We ran GGA-PBEsol on RuNi2Pt2Pd [P4mm] and found that its cell volume is 78.93 Å³ and its number of formula units Z is 1. We ran r²SCAN on Ir₃Pt₅ [P4/mmm, tetragonal] and found that its cell volume is 119.6 Å³ and its number of atoms in the cell is 8.